Calculated properties

formula & space group & system & measured & functional & remark & result \\
\hline
GdLaCuO4 & I4/mmm & random alloy & undoped GdLaCuO4 (I4/mmm): optical gap = 1.8 eV (single crystal, in the basal plane, 290 K, charge-transfer exciton absorption peak energy, reflectivity) & HSE06 hybrid DFT & - & theoretical band-gap energy 2.35 eV \\
LaHo3S6 (lanthanum holmium sulfide) & P2_1/m, no. 11 & neutral vacant holmium site, Wyckoff 2e, x = 0.45, y = 0.25, z = 0.33, holmium-rich growth conditions & - & r2SCAN meta-GGA & - & formation energy without structural relaxation 9.91 eV \\
Ba3TiO5 & I4/mcm & Ti 2p3/2 core level & - & HSE06 hybrid DFT & - & core-electron binding energy (CEBE) measured from the VB top 455.01 eV \\
Na2LiCe3S6 (sodium lithium cerium sulfide) & C2/m, no. 12 & - & - & r2SCAN meta-GGA & - & total magnetic moment per atom 0.25 Bohr magnetons per atom \\
In2Se & P-3m1 & - & - & r2SCAN+rVV10 & - & imaginary part of the dielectric constant due to interband transitions at 0.5 eV 16; imaginary part of the dielectric constant due to interband transitions at 0.75 eV 14; imaginary part of the dielectric constant due to interband transitions at 1 eV 15; imaginary part of the dielectric constant due to interband transitions at 1.25 eV 15; imaginary part of the dielectric constant due to interband transitions at 1.5 eV 15; imaginary part of the dielectric constant due to interband transitions at 2 eV 27 \\
Y6Sb5Te & C2/m & - & - & r2SCAN+rVV10 & - & number of electrons in occupied 4d states per Y atom 2.0; number of electrons in occupied 5s states per Sb atom 1.5; centre of gravity of the occupied Sb 5s states with respect to the Fermi energy -9.61 eV; number of electrons in occupied 5p states per Sb atom 3.9; centre of gravity of the occupied Sb 5p states with respect to the Fermi energy -2.73 eV; number of electrons in occupied 5s states per Te atom 1.6 \\
intermetallic V3Zn6Al2Ga & C2/m, no. 12 & P = 6 GPa & - & HISS & - & density of electronic states g(E) within roughly 0.4 eV on either side of the Fermi level 0.202 states/eV per atom \\
intermetallic Y6Mg23Ga & Fm-3m, no. 225 & - & - & r2SCAN meta-GGA & - & unscreened Drude plasma energy 2.50 eV; energy of the lowest-lying plasmon 11.41 eV; localised surface plasmon Q factor (−ε1/ε2) for 633 nm light 0.43; αs (opaque sample) 30 %; VLT (10 nm film) 21 %; mean imaginary part of the interband dielectric function from 800 to 2500 nm 57 \\
Mg2CdZn2S5 (magnesium cadmium zinc sulfide) & Cm, no. 8 & (010) surface & - & r2SCAN meta-GGA & - & surface energy σ 0.52 J/m² \\
m-zirconium dioxide & - & complex of a calcium substitutional on zirconium and a scandium substitutional on zirconium & - & HSE06 hybrid DFT & the host may rearrange around Ca_Zr–Sc_Zr(0); the host may rearrange around Ca_Zr(0) & binding energy Eb (energy cost of separating the pair) for Ca_Zr^0 + Sc_Zr^0 -> (Ca_Zr-Sc_Zr)^0 0.85 eV \\
Ba2AlNpTe5 & Cmc21 & 237Np Mössbauer spectrum & - & r2SCAN+rVV10 & - & δ(Np) relative to NpAl2 24 mm/s \\
C30H24CoN4O8 & P-1, no. 2 & - & - & r2SCAN+rVV10 shifted to the HSE06 gap & - & refractive index in the long-wavelength limit 1.79; ε∞ 3.20; refractive index at a wavelength of 589 nm 1.84; Δn(λ → ∞) 0.469; birefringence at a wavelength of 589 nm 0.542; Abbe number 18 \\
Fe3CoBe16Si4 (iron cobalt beryllium silicide) & P-43m, no. 215 & - & - & r2SCAN meta-GGA & - & K0 180 GPa \\
intermetallic GdNi3 & R-3m, no. 166 & - & - & r2SCAN meta-GGA & - & volumetric mass density 9.70 g/cm^3; decomposition energy (negative if stable) -4 meV/atom; atomization energy per atom 4.82 eV per atom; Fermi-level density of states 0.73 per eV per atom \\
V7SiO20 & P-1, no. 2 & - & - & r2SCAN+U & - & shear modulus μ 17 GPa; tensile modulus 39 GPa \\
zinc phosphorus trisulfide (Zn2P2S6) & C2/m, no. 12 & - & - & B3LYP & it relaxed far from the starting structure & theoretical minimum direct band gap 3.81 eV \\
Sc2WRu5B2 (scandium tungsten ruthenium boride) & P4/mbm, no. 127 & Ru-99 Moessbauer spectrometry & - & r2SCAN meta-GGA & - & mean IS (vs. metallic Ru) -0.12 mm/s \\
Cs3(NH3)4F3 & I-43d & holes & - & r2SCAN + SOC & The holes are so heavy that they may hop rather than move in bands, which the calculation assumes & max. power factor/τ (T = 300 K) 7.9 ×10¹⁰ W/(m K² s); max. power factor/τ (T = 600 K) 8.2 ×10¹⁰ W/(m K² s); max. power factor/τ (T = 900 K) 6.9 ×10¹⁰ W/(m K² s) \\
intermetallic CuZn2Ga6 & R3, no. 146 & - & - & r2SCAN meta-GGA & - & density of states at the Fermi energy 0.30 per eV per atom \\
CoGe & P6/mmm & - & - & r2SCAN meta-GGA & - & bandwidth of hyperbolic dispersion 0.65 eV; mean imaginary part of the interband dielectric function from 800 to 2500 nm 17 \\
lithium metal (Li) & I4/mmm, no. 139 & - & Li (Im-3m): bulk modulus = 11.5 GPa (compressibility) & HSE06 hybrid DFT & - & K0 13 GPa \\
ScRuP (scandium ruthenium phosphide) & Pnma, no. 62 & - & - & r2SCAN meta-GGA & - & imaginary part of the dielectric constant due to interband transitions at 3 eV 16; imaginary part of the dielectric constant due to interband transitions at 5 eV 11 \\
Cu2CdGeTe2Se2 & Fmm2, no. 42 & indium substitutional on cadmium, Δμ at the growth limit of lowest defect ΔHf & - & r2SCAN+rVV10 with HSE06 band edges & - & formation energy in the +1 charge state with the Fermi level at the valence band maximum 0.03 eV; formation energy in the 0 charge state with the Fermi level at the valence band maximum 0.62 eV \\
Sc3GaC & Pm-3m & holes & - & r2SCAN + SOC & The undoped crystal's own electrons and holes change the coefficient by 10 μV/K or more up to 10²⁰ per cm³ at 300 K, up to 10²⁰ at 600 K and up to 10²¹ at 900 K, and the second set's often at heavier doping and lower temperature too. Those values, of which some even have their sign reversed, hang on the overlap, and on giving electrons and holes the same relaxation time. r2SCAN can close a real gap. HSE06 gives these bands no gap & max. power factor/τ (T = 300 K) 8.5 ×10¹⁰ W/(m K² s); max. power factor/τ (T = 600 K) 25 ×10¹⁰ W/(m K² s); max. power factor/τ (T = 900 K) 32 ×10¹⁰ W/(m K² s) \\